Calculated properties

## SrPd4In2Al (No. 166)
r2SCAN results
elastic constant (C11): 151 GPa
elastic constant (C12): 90.5 GPa
elastic constant (C13): 49.4 GPa
elastic constant (C33): 77.6 GPa
elastic constant (C44): 26.1 GPa
elastic constant (C14): -4.4 GPa

## Co2ZnSi (Fm-3m)
r2SCAN results
formation energy: -0.24 eV per atom

## ordered Hg0.5Zn0.5Se (No. 115), at 3 GPa
PET-MAD-S 1.6+D3(BJ) (machine-learned potential) results
volume: 24.4 Å³ per atom

## VMo2Se2S4 (No. 156)
r²SCAN+U+rVV10 and HSE06 results
electronic permittivity: 12.5
ionic permittivity: 0.09
refractive index: 3.53
birefringence: 1.740
reflectance below the gap: 0.312
electronic polarisability: 33.0 Å³ per formula unit